Compound & Space group & Case & Method & Remark & Result & lab value \\
\hline
Nb$_{3}$S$_{4}$ & P6$_{3}$/m, #176 & - & r2SCAN & metallic, and in good metals electrons carry most of the heat & electronic thermal conductivity by Wiedemann Franz at 300 K 1.9 W/(m K); bulk over shear modulus 1.77; longitudinal sound speed 5.78 km/s; transverse sound speed 3.28 km/s; mean sound speed 3.65 km/s; Debye temperature 404 K; minimum lattice thermal conductivity 0.95 W/(m K) & - \\
LaTa$_{2}$Ir$_{2}$ & I4/mmm, #139 & - & r2SCAN & metallic, and in good metals electrons carry most of the heat & electronic thermal conductivity by Wiedemann Franz at 300 K 42 W/(m K); bulk over shear modulus 2.69; longitudinal sound speed 4.16 km/s; transverse sound speed 2.07 km/s; mean sound speed 2.32 km/s; Debye temperature 250 K; minimum lattice thermal conductivity 0.60 W/(m K) & - \\
Ti$_{2}$BN & Cmcm, #63 & - & r2SCAN & metallic, and in good metals electrons carry most of the heat & electronic thermal conductivity by Wiedemann Franz at 300 K 26 W/(m K); bulk over shear modulus 1.47; longitudinal sound speed 9.62 km/s; transverse sound speed 5.75 km/s; mean sound speed 6.36 km/s; Debye temperature 876 K; minimum lattice thermal conductivity 2.5 W/(m K) & - \\
YPd$_{2}$Si & Pnma, #62 & - & r2SCAN & metallic, and in good metals electrons carry most of the heat & electronic thermal conductivity by Wiedemann Franz at 300 K 11 W/(m K); bulk over shear modulus 2.62; longitudinal sound speed 5.12 km/s; transverse sound speed 2.58 km/s; mean sound speed 2.89 km/s; Debye temperature 331 K; minimum lattice thermal conductivity 0.85 W/(m K) & - \\
delta-Ni$_{2}$Al$_{3}$ & - & 300 K & r2SCAN & metallic, and in good metals electrons carry most of the heat; the lattice part leaves out scattering by electrons, so may be too high & electronic thermal conductivity by Wiedemann Franz at 300 K 150 W/(m K); lattice thermal conductivity (a) 14 W/(m K); lattice thermal conductivity (b) 14 W/(m K); lattice thermal conductivity (c) 13 W/(m K) & - \\
α-WB & I41/amd & - & r2SCAN & metallic, and in good metals electrons carry most of the heat & electronic thermal conductivity by Wiedemann Franz at 300 K 49 W/(m K); bulk over shear modulus 1.64; longitudinal sound speed 6.48 km/s; transverse sound speed 3.76 km/s; mean sound speed 4.17 km/s; Debye temperature 570 K; minimum lattice thermal conductivity 1.6 W/(m K) & Debye temperature 391 K (calorimetric, low-temperature specific heat) \\